* AuLi4 (R-3m): PET-OMAD-S (machine-learned potential) unit cell volume (hexagonal axes, Z = 3) 263.2 Å³
* CaMgAgY (F-43m): PBEsol unit cell volume (Z = 4) 404.2 Å³
* Mn4AuC2As (P-6m2): BEEF-vdW unit cell volume 94.72 Å³, number of formula units Z 1
* tetragonal BaC2 (I4/mmm): WC unit cell volume 133.7 Å³, number of formula units Z 2
* LiAu2 (Immm): r2SCAN unit cell volume 97.44 Å³, number of atoms in the cell 6
* Cs2CrF4 (Immm): r2SCAN+U unit cell volume (14 atoms) 276.9 Å³
* FeCoPdNi (P2/m): PBEsol unit cell volume (Z = 1) 47.40 Å³
* TlSn2Te3 (P-3m1): r2SCAN+rVV10 unit cell volume 192.8 Å³, number of formula units Z 1
* hcp Ta (P6_3/mmc): LDA unit cell volume 35.27 Å³, number of atoms in the cell 2
* ordered GaAs0.75Sb0.25 (Pmm2): CHGNet 0.3.0 (machine-learned potential) unit cell volume 201.8 Å³, number of atoms in the cell 8, volume per atom 25.22 Å³
* TaMo3 (Cmmm): SevenNet-l3i5 (machine-learned potential) unit cell volume 131.2 Å³, number of formula units Z 2
* ZrTaFe2 (P4/mmm): r2SCAN unit cell volume 60.84 Å³, number of formula units Z 1